Formula & Symmetry & Method & Colour CIELAB (L*) & Colour CIELAB (a*) & Colour CIELAB (b*) & Colour CIELAB (C*) \\
\hline
ZnMgScLa & P4mm & DFT (r2SCAN) & 83 & 1 & 3 & 3 \\
Sc2Rh2In3 & C2/m & DFT (r2SCAN) & 74 & 0.00 & -2 & 2 \\
Ti5H6 & Immm & DFT (r2SCAN) & 76 & 1 & 0.00 & 1 \\
K2NiF4-type Ba2RuO4 & I4/mmm & DFT (r2SCAN) & 52 & -7 & 0.00 & 7 \\
NbTaBa$_{2}$O$_{6}$ & Fm$\bar{3}$m & DFT (r2SCAN) & 40 & 42 & 22 & 48 \\
Sc8C3NSe3 & R-3m & DFT (r2SCAN) & 65 & 0.00 & -1 & 1 \\
AuGeTe$_{4}$ & C2/m & r2SCAN+rVV10 & 91 & 1 & 6 & 6 \\
Gd$_{4}$BC$_{2}$Br$_{3}$ & P2$_{1}$/m & DFT (r2SCAN) & 57 & 0.00 & 1 & 1 \\
SnInSc$_{4}$N & Cmcm & DFT (r2SCAN) & 73 & 1 & 3 & 3 \\
PdBa$_{3}$P$_{4}$ & Immm & r2SCAN+rVV10 & 63 & 3 & 1 & 3 \\
Cu$_{4}$Ca$_{3}$Ge$_{4}$ & Immm & DFT (r2SCAN) & 66 & 3 & -7 & 8 \\
Sn$_{6}$InLa$_{3}$ & Cmmm & DFT (r2SCAN) & 81 & 2 & 1 & 2 \\
ZnPtCoZr & F$\bar{4}$3m & DFT (r2SCAN) & 76 & -3 & 2 & 4 \\
Ga$_{2}$Pt$_{4}$Sr & P4$_{2}$/mnm & DFT (r2SCAN) & 79 & -2 & 1 & 2 \\
Sn$_{2}$Pd$_{4}$MgSc & R$\bar{3}$m & DFT (r2SCAN) & 73 & -3 & 4 & 5 \\
AuYbSb & P6$_{3}$mc & DFT (r2SCAN) & 74 & -1 & -7 & 7 \\